tetragonal Hf2N6NbTi3 (P4/mmm) was studied in DFT-r2SCAN, where its ρ_calc equals 8.91 g/cc, its atomization energy per atom equals 6.93 eV per atom and its Fermi-level density of states equals 0.401 per eV per atom.

Within r2SCAN+rVV10, cryolite-type sodium hexafluoroindate is found to have a ρ_calc of 3.83 g/cc, an E_compound − E_competing phases of -18 meV per atom and an atomization energy per atom of 4.10 eV per atom.